Calculated properties

crystal, space group, functional, remark, result
AlIn, P4/mmm, DFT-PBEsol, -, cell volume 42.34 Å³; number of formula units Z 1
Se, C2/c, r²SCAN+D3(BJ), doubtful: it relaxed to a cell whose proportions differ from the given one's by over 8%, cell volume 1199 Å³; number of atoms in the cell 40
Y2Hf2Rh3, R-3m, DFT-PBEsol, -, "cell volume (hexagonal axes, Z = 3) 431.5 Å³"
Ti3V3C4Si2, P3m1, DFT-PBEsol, -, cell volume 131.4 Å³; number of formula units Z 1
MgAl2Se4, I-42m, PET-MAD-S 1.6 (machine-learned potential), -, cell volume (14 atoms) 352.6 Å³; volume per atom 25.19 Å³
NbCo2B2, Fmmm, DFT-PBEsol, -, cell volume (20 atoms) 188.9 Å³; volume per atom 9.445 Å³
Sc2SiS, R-3m, DFT-r2SCAN, -, "cell volume (hexagonal axes, 12 atoms) 230.4 Å³; volume per atom 19.20 Å³"
Sr2TiSnO6, P4/mmm, SevenNet-0+D3(BJ) (machine-learned potential), -, cell volume 128.3 Å³; number of formula units Z 1; volume per atom 12.83 Å³
CuCdZnAlTe4, I-4, DFT-r2SCAN, -, cell volume 472.2 Å³; number of formula units Z 2
Li7NbO6, R3, PET-OMat-S (machine-learned potential), -, cell volume (hexagonal axes) 398.4 Å³; number of formula units Z 3
WNiAl3, I4mm, PET-OMat-S (machine-learned potential), -, cell volume (10 atoms) 141.7 Å³
ZrFe3Co2, Imm2, DFT-r2SCAN, -, cell volume (12 atoms) 158.8 Å³; volume per atom 13.23 Å³
Mg2STe, R3m, PBE+D3, -, cell volume (hexagonal axes) 328.7 Å³; number of formula units Z 3; volume per atom 27.39 Å³
AuZn2Sn, P4/mmm, DFT-r2SCAN, -, cell volume 74.60 Å³; number of formula units Z 1
ZnHgSeTe, Pmm2, PET-MAD-S 1.6 (machine-learned potential), -, cell volume (4 atoms) 115.4 Å³
Na2InPb, Pmmm, DFT-PBEsol, -, cell volume (Z = 1) 106.4 Å³
Mg2BN2F, Imm2, DFT-r2SCAN, -, cell volume 158.8 Å³; number of formula units Z 2; volume per atom 13.23 Å³
Cd2SO4, P2/c, SevenNet-l3i5 (machine-learned potential), doubtful: it relaxed to a cell whose proportions differ from the given one's by over 8%, cell volume (Z = 2) 257.2 Å³; volume per atom 18.37 Å³
NiCu3, R-3m, r²SCAN+rVV10, -, cell volume (hexagonal axes) 132.0 Å³; number of formula units Z 3; volume per atom 11.00 Å³
Pb4SSeTe2, I4/mmm, GFN1-xTB (tight binding), -, cell volume 879.3 Å³; number of atoms in the cell 32
MgRu4Si3, P4/mmm, DFT-r2SCAN, -, cell volume (8 atoms) 101.6 Å³
VSnPt2S8, P3m1, r²SCAN+D3(BJ), -, cell volume 233.2 Å³; number of formula units Z 1
WNbMoAl, P4mm, vdW-DF3-opt1, -, cell volume 63.91 Å³; number of formula units Z 1
AlB3As4, Pmm2, GFN1-xTB (tight binding), -, cell volume (Z = 2) 284.6 Å³